Computed values

Si_Ga-Zn_Ga in monoclinic InGaZnO4 (space group P2/m, #10) (ordered alloy structure) was studied in PBE0, where its transition level ε(0/+1) measured from the VBM equals 0.68 eV.

cubic YAgCuIn (space group F-43m, #216) (at the lattice parameters of ScAgCuIn) was studied in DFT (LDA), where its electronic density of states near the Fermi level (within about 0.2 eV) equals 0.300 states/eV per atom and its avg. Fermi velocity vF equals 7.377 10⁵ m/s.

trigonal ordered Cd0.25Zn0.75S0.75Te0.25 (space group P3m1, #156) (uniaxially strained by +0.75% along [1-100]) was studied in PET-MAD-S 1.6 (machine-learned potential), where its frequency of the lowest Γ-point optical mode (negative values denote imaginary frequencies) equals 40.82 cm⁻¹.

Within AM05, orthorhombic HfPd5 (space group Cmmm, #65) is found to have an electronic density of states near the Fermi level (within about 0.2 eV) of 0.447 states/eV per atom.

tetragonal La5PdAg4 (space group P4/mmm, #123) was studied in DFT (r2SCAN), where its average Bader volume per La atom equals 24.4 Å³, its average Bader volume per Pd atom equals 28.5 Å³ and its average Bader volume per Ag atom equals 30.2 Å³.

tetragonal AuInSe2 (space group P42/m, #84) was studied in r2SCAN+rVV10, where its effective mass of electrons in the (001) plane equals 0.74 m_0 and its electron effective mass me* along the c direction equals 0.69 m_0.

orthorhombic MgZrTa (space group Cmme, #67) was studied in DFT (r2SCAN), where its absorptive part of the interband relative permittivity at 3 eV equals 13 and its absorptive part of the interband relative permittivity at 5 eV equals 9.4.

AlSiAsSe (space group P3m1) (at 300 K) was studied in r2SCAN+rVV10, where its κph equals 29 W/(m K), its lattice thermal conductivity without isotope scattering equals 32 W/(m K), its lattice thermal conductivity at a crystallite size of 100 nm equals 13 W/(m K), its lattice heat diffusivity equals 19 mm²/s, its isochoric heat capacity Cv equals 1.51 MJ/(m³ K) and its heat-capacity-weighted relative anharmonic linewidth (% of phonon frequency) equals 0.44.